Computed values

ZrFeSn (space group F-43m) | DFT-r2SCAN | unit cell volume (Z = 4): 247.0 Å³
Cr₅B₃ (space group I4/mcm, #140) | vdW-DF3-opt2 | volume of the conventional unit cell (32 atoms): 289.6 Å³
C₁₀H₆Te₂ (space group P1̄, #2) | r2SCAN+D3(BJ)-ATM | unit-cell volume: 459.1 Å³ | number of atoms in the cell: 36
AuCu2PSe4 (space group I-42m) | DFT-HSE06 | conventional cell volume (16 atoms): 348.9 Å³
MgScGaC₂ (space group P4̄m2, #115) | DFT-PBEsol | volume of the conventional unit cell (5 atoms): 71.83 Å³
Sr2CuCoO6 (space group P4/mmm) | PET-OMat-S (machine-learned potential) | unit-cell volume: 116.4 Å³ | number of formula units Z: 1
BaLaCuTe3 (space group Pnma) | DFT-r2SCAN | unit cell volume (Z = 4): 816.0 Å³
Au₂RuTe₃ (space group P3̄1m, #162) | r2SCAN+rVV10 | unit-cell volume: 273.6 Å³ | number of formula units Z: 2
FeGa₅ (space group I4/mcm, #140) | HSE12 (remark: doubtful) | volume of the unit cell: 409.9 Å³ | number of formula units Z: 4 | volume per atom: 17.08 Å³
Li2NbBiO6 (space group R-3) | SevenNet-l3i5 (machine-learned potential) | conventional cell volume (hexagonal axes, 30 atoms): 352.0 Å³
Ti3Ir2NiAl2Si (space group Amm2) | SevenNet-l3i5 (machine-learned potential) | unit cell volume: 257.8 Å³ | number of formula units Z: 2 | volume per atom: 14.32 Å³
SiS₂ (space group Pa3̄, #205) | PET-OMAD-S (machine-learned potential) | conventional cell volume: 184.6 Å³ | number of formula units Z: 4